Q: What does DFT (r2SCAN) give for monoclinic Ba5Cd4Zn6O15 (#12)?
A: The net magnetic moment is 0.00 μB per formula unit.